Computed values

formula & space group & functional & result \\
\hline
Cu$_3$LiSn$_2$ & P$\bar{3}$m1, #164 & AM05 & unit cell volume 214.6 Å³; number of atoms in the cell 12 \\
WC-type molybdenum mononitride & P$\bar{6}$m2, #187 & PET-MAD-S 1.6 (machine-learned potential) & unit cell volume (Z = 1) 20.20 Å³ \\
CaGePd & P6$_3$/mmc, #194 & PBEsol & volume of the conventional unit cell 120.7 Å³; number of formula units Z 2 \\
CdO$_6$PbTi$_2$ & R$\bar{3}$, #148 & r2SCAN & volume of the conventional unit cell (hexagonal axes, Z = 6) 847.2 Å³ \\
B$_3$InN$_4$ & P$\bar{4}$m2, #115 & PBEsol & unit cell volume (8 atoms) 61.78 Å³; volume per atom 7.723 Å³ \\
GeSSe & P3m1, #156 & PBE+D3(BJ) & volume of the unit cell 62.30 Å³; number of atoms in the cell 3 \\
rhombohedral CdCoS2 & R3m, No. 160 & optB88-vdW & conventional cell volume (hexagonal axes, Z = 3) 250.6 Å³ \\
full-Heusler Fe$_2$SiTi & - & HSE06 & volume of the conventional unit cell 177.7 Å³; number of atoms in the cell 16 \\